Calculated properties

Compound & Space group & Theory & Result \\
\hline
hexagonal intermetallic NbAuAl & P-6m2 & r2SCAN & density 10.40 g/cm³; cohesive energy of the solid 4.77 eV per atom; density of states at the Fermi level 0.64 per eV per atom \\
tetragonal palladium platinum selenide PdPtSe2 & P42/m & r2SCAN & density 9.57 g/cm³; decomposition energy (negative if stable) 9 meV per atom; cohesive energy of the solid 4.09 eV per atom; density of states at the Fermi level 0.02 per eV per atom \\
KNb4O6 & P4/mmm & PBE & density 5.83 g/cm³; decomposition energy (negative if stable) -16 meV per atom; cohesive energy of the solid 6.59 eV per atom; density of states at the Fermi level 0.30 per eV per atom \\
orthorhombic tungsten cobalt boride W2CoB2 & Immm & r2SCAN+rVV10 & density 14.73 g/cm³; cohesive energy of the solid 7.32 eV per atom; density of states at the Fermi level 0.468 per eV per atom \\
EuIr2GeAs & P4/nmm & r2SCAN & density 12.29 g/cm³; cohesive energy of the solid 5.36 eV per atom; density of states at the Fermi level 0.46 per eV per atom \\
SiH3F & Pnma & r2SCAN+D4 & density 1.29 g/cm³; decomposition energy (negative if stable) 38 meV per atom \\
orthorhombic Ca3BN3 & Cmcm & r2SCAN & density 3.05 g/cm³; decomposition energy (negative if stable) 177 meV per atom; cohesive energy of the solid 4.92 eV per atom \\
LaCuGa3 & I4mm & r2SCAN & density 7.18 g/cm³; decomposition energy (negative if stable) -33 meV per atom; cohesive energy of the solid 3.88 eV per atom; density of states at the Fermi level 0.30 per eV per atom \\
TiMoRe & P-3m1 & PBEsol & density 12.27 g/cm³; density of states at the Fermi level 0.53 per eV per atom \\
tetragonal sodium protactinium fluoride NaPaF6 & P42/m & r2SCAN+rVV10 & density 5.61 g/cm³; decomposition energy (negative if stable) -52 meV per atom; cohesive energy of the solid 5.53 eV per atom \\
tetragonal lithium vanadium sulfide Li3VS4 & I-42m & r2SCAN & density 2.02 g/cm³; decomposition energy (negative if stable) 17 meV per atom; cohesive energy of the solid 3.90 eV per atom \\
MgIn2Se4 & C2/m & r2SCAN+rVV10 & density 4.96 g/cm³; decomposition energy (negative if stable) -14 meV per atom; cohesive energy of the solid 3.48 eV per atom \\